First-principles data

Calculations on Ag2Co3(P2O7)2 [#2] with r²SCAN+U and HSE06 yield a frequency of the most intense IR-active phonon of 1048 cm⁻¹, an integrated molar absorption coefficient of the strongest IR band of 1933 km/mol, a total IR intensity of 16158 km/mol and an ωLO,max of 1229 cm⁻¹. With r²SCAN, we obtain for MgAg14Au [#38] an enthalpy of formation of -0.05 eV per atom. Calculations on Sr4CrMoO8 [Cmmm] with rSCAN (remark: doubtful: it includes the strain energy of another functional's geometry) yield an enthalpy of formation of -2.87 eV per atom. Calculations on BeCd3Te3S [Cm] (on the lattice of BeZn3Te3S) with r²SCAN yield a lowest q = 0 optical phonon frequency ν_opt (minus sign if imaginary) of 17.45 cm⁻¹, a ⟨ε∞⟩ of 7.371 and a long-wavelength refractive index n∞ averaged over polarisation directions of 2.715. Calculations on Ni3Mn2GeO8 [#160] with r²SCAN+U yield a maximum local magnetic moment of 3.68 Bohr magnetons, a μ_0M_s of 0.16 T and an energy of the lowest non-ferromagnetic order relative to the ferromagnetic state of -54 meV per magnetic atom. With r²SCAN, we obtain for a neutral Pd vacancy (site 4 of 5) in MnPd12Sb3 [P4/mmm] (32-atom cell) a N(E) within ~0.4 eV of EF of 0.402 states/eV per atom, a spin polarization P close to the Fermi level of -3.87 %, a total magnetic moment per cell of 9.831 Bohr magnetons and a largest atomic spin magnetic moment of 4.224 Bohr magnetons. Calculations on the N_i defect in Ag17In9 [#8] with r²SCAN yield a lattice volume expansion due to a single nitrogen interstitial of 9.5 Å^3 and a M_tot(host cell + one N atom) − M_tot(host cell) of 0.00 Bohr magnetons. With r²SCAN, we obtain for La9Co2In3 [#164] (remark: metallic, and in good metals electrons carry most of the heat) a bulk modulus divided by modulus of rigidity of 1.78, a longitudinal sound velocity of 3.20 km/s, a sound velocity vT (shear mode) of 1.81 km/s, a mean acoustic wave velocity of 2.02 km/s, a TD of 191 K and a κL,min of 0.38 W/(m·K). With r²SCAN, we obtain for Fe3Sn [#221] an ε′(633 nm) of -11 and an imaginary relative permittivity (2nk) at 633 nm of 19. Calculations on K2NiF4-type Ca2SiO4 [#139] (+4.5% shear, axes [001] and [100]) with rev-vdW-DF2 yield a lowest q = 0 optical phonon frequency ν_opt (minus sign if imaginary) of 196.3 cm⁻¹. With r²SCAN+rVV10, we obtain for C14H10N4O6 [#14] a mh* normal to the bc plane of 4.9 m0 and a c-axis hole effective mass of 9.1 m0. With HSEsol, we obtain for Mg2Y2Au2AgZn [#115] a N(E) within ~0.2 eV of EF of 0.492 states/eV per atom. With r²SCAN, we obtain for ScPS [#129] a P–P nearest-neighbor distance of 2.49 Å and a shortest Sc–S bond length of 2.61 Å. Calculations on Mg2GaCr3S8 [#166] with r²SCAN yield a maximum spin moment within an atomic sphere of 2.78 Bohr magnetons. With r²SCAN, we obtain for Cs2PtC2 [#164] a bulk elastic modulus of 37 GPa. With r²SCAN+rVV10, we obtain for CsZnScSe3 [#63] a hole effective mass along the a axis of 0.25 m0, a c-axis hole effective mass of 1.1 m0 and an effective hole mass parallel to b of 5.8 m0.